Computed values

trigonal Cs2AgGaCl6 in P-3m1 by MACE-MPA-0 (machine-learned potential) => unit cell volume 321.5 Å³, number of formula units Z 1
orthorhombic In4SnSiO10 in Amm2 by SevenNet-0+D3(BJ) (machine-learned potential) => unit cell volume 431.6 Å³, number of atoms in the cell 32
rhombohedral Ti3Mo4 in R3m by MACE-MPA-0 (machine-learned potential) => unit cell volume (hexagonal axes, Z = 3) 334.7 Å³
cubic PtCu in P213 by r2SCAN => unit cell volume 110.3 Å³, number of atoms in the cell 8, volume per atom 13.79 Å³